Calculated properties

[PET-OMat-S (machine-learned potential)] Heusler FeCo₂Ge: mean atomic volume = 11.8 A^3/atom
[r2SCAN meta-GGA] Ti2TcCo in Fm-3m: mean atomic volume = 13.9 A^3/atom
[r2SCAN meta-GGA] tetragonal In3 La1 Y2 in P4/mmm, tetragonal: mean atomic volume = 27.9 A^3/atom
[DFT (PBEsol)] rhombohedral C1 O1 Zr2 in R3m, rhombohedral: mean atomic volume = 12.5 A^3/atom
[r2SCAN meta-GGA] tetragonal Cu2 O2 Sr1 in I4₁/amd, tetragonal: mean atomic volume = 14.7 A^3/atom
[r2SCAN meta-GGA] tetragonal Mg4 Nb1 O5 in I4/m, tetragonal: mean atomic volume = 9.9 A^3/atom
[r2SCAN meta-GGA] Sc8Co2Sn in C2/m: mean atomic volume = 21.5 A^3/atom
[r2SCAN meta-GGA] monoclinic Bi1 Cu1 O2 in P2₁/m, monoclinic: mean atomic volume = 16.1 A^3/atom
[SCAN] tetragonal C1 Ti2 in P4₂/mnm, tetragonal: mean atomic volume = 13.1 A^3/atom
[r2SCAN meta-GGA] tetragonal Ag2 Ba1 Mg4 in P4₂/mnm, tetragonal: mean atomic volume = 24.9 A^3/atom
[r2SCAN meta-GGA] Ag2CuSbS4 in I-42m: mean atomic volume = 22.4 A^3/atom
[r2SCAN meta-GGA] Zr2AlSi2 in C2/c: mean atomic volume = 17.0 A^3/atom
[r2SCAN meta-GGA] orthorhombic Ge1 Ti1 V1 in Pnma, orthorhombic: mean atomic volume = 15.0 A^3/atom
[r2SCAN meta-GGA] LaCoAl6 in P4/mmm: mean atomic volume = 18.5 A^3/atom
[r2SCAN+U] rhombohedral Al3 O6 V1 in R32, rhombohedral: mean atomic volume = 8.9 A^3/atom
[r2SCAN meta-GGA] orthorhombic Mn3 Sc2 in Cmce, orthorhombic: mean atomic volume = 18.3 A^3/atom
[r2SCAN meta-GGA] LaAuZnSb2 in P3m1: mean atomic volume = 27.9 A^3/atom
[r2SCAN+U] cubic F6 Mn1 Pu1 in Fm3̄m, cubic: mean atomic volume = 19.3 A^3/atom
[r2SCAN meta-GGA] trigonal Al5 Cu1 Ir1 Nb1 in P3m1, trigonal: mean atomic volume = 15.5 A^3/atom
[r2SCAN meta-GGA] trigonal Hf1 La1 O6 Sb1 in P312, trigonal: mean atomic volume = 14.4 A^3/atom
[r2SCAN meta-GGA] cubic Nd6 Pd13 Zn4 in Im3̄m, cubic: mean atomic volume = 19.3 A^3/atom
[HSE06 hybrid DFT] rhombohedral H6 Hf1 Mn1 in R3̄m, rhombohedral: mean atomic volume = 6.5 A^3/atom
[DFT (PBEsol)] cubic Ag1 F6 In1 Rb2 in Fm3̄m, cubic: mean atomic volume = 17.7 A^3/atom
[PET-MAD-S 1.6 (machine-learned potential)] monoclinic As1 Cs1 P1 Rb1 Zn2 in C2/m, monoclinic: mean atomic volume = 28.2 A^3/atom